R3m GeTe(11-20) on F-43m ZnTe(110) by r²SCAN+rVV10 with HSE06 band edges => electron barrier from ZnTe into GeTe -0.74 eV
C2/c Y2MoO6(100) on R-3c LaAlO3(01-12) by r²SCAN+rVV10 with HSE06 band edges => electron barrier from LaAlO3 into Y2MoO6 -1.89 eV
F-43m GaAs(110) on F-43m InP(110) by r²SCAN+rVV10 with HSE06 band edges (remark: this method missed its lab check) => electron barrier from InP into GaAs 0.33 eV [expt.: the interface of InP with GaAs: conduction band offset = 0.43 eV (in size)]
AlP (110)/GaP (110) heterointerface by r²SCAN+rVV10 (remark: this method missed its lab check) => electron barrier from GaP into AlP -0.48 eV
Cu2O (110)/Cu2CdSnTe4 (001) heterointerface by r²SCAN+rVV10 with HSE06 band edges => electron barrier from Cu2CdSnTe4 into Cu2O 1.22 eV
Ar (110)/trigonal GeO2 (10-10) heterointerface by r²SCAN+rVV10 with HSE06 band edges => electron barrier from GeO2 into Ar 3.36 eV